Simulation summary

Calculations on Y$_{6}$Bi$_{3}$Sb$_{2}$Se in C2/m with r2SCAN+rVV10 yield an E_above_hull of 9 meV/atom, an E$_{coh}$ per atom of 4.88 eV atom⁻¹, a DOS at the Fermi level of 0.20 per eV per atom, an unenhanced Sommerfeld coefficient γ of 5.5 mJ/(mol K²), a mass per unit volume of 6.99 g cm⁻³ and a ΔH$_{f}$ (incl. SOC) of -1.369 eV atom⁻¹.

Calculations on Zr9Ta4Pt in P63/mmc with r2SCAN yield an E_above_hull of 26 meV/atom, an E$_{coh}$ per atom of 6.49 eV atom⁻¹, a DOS at the Fermi level of 1.13 per eV per atom, an unenhanced Sommerfeld coefficient γ of 37.2 mJ/(mol K²), a mass per unit volume of 9.49 g cm⁻³ and a ΔH$_{f}$ (incl. SOC) of -0.162 eV atom⁻¹.